Computed values

formula	symmetry	theory	remark	magnetic moment [μB/formula unit]
Ru2ZrN3	I4/mmm	revTPSS	another spin order may be lower	1.35